Computed values

Task: estimate the r²SCAN+rVV10 result for rubidium lead trichloride (RbPbCl3) (R3m).
Answer: magnetic moment 0.00 μB/formula unit

Q: What does r2SCAN meta-GGA give for Mg14 Nb1 Zn1 (P-6m2)?
A: The total spin moment is 0.00 μB/formula unit.

Q: What does r²SCAN+D4 give for S1 Te1 Ti1 (P21/m)?
A: The net magnetic moment is 0.00 μB/formula unit.

Q: What does r2SCAN meta-GGA give for Fe1 Ir1 Mn4 (P-1) (remark: the magnetic order is undecided)?
A: The total magnetic moment per formula unit is 0.00 μB.

Q: What does r²SCAN+rVV10 give for Bi4 Mg1 Ni2 (Cmcm)?
A: The magnetic moment is 0.00 μB per formula unit.

Q: What does HSE06+D3 give for eskolaite (chromium sesquioxide) (remark: in its own antiferromagnetic order)?
A: The total magnetic moment is 0.00 μB/formula unit.

Q: What does r²SCAN+rVV10 give for Hf2(CN2)N2 (Immm)?
A: The total spin moment per formula unit is 0.00 μB.

Task: estimate the r²SCAN+rVV10 result for I3 Rb4 (I4/mmm).
Answer: total spin moment per formula unit 0.00 μB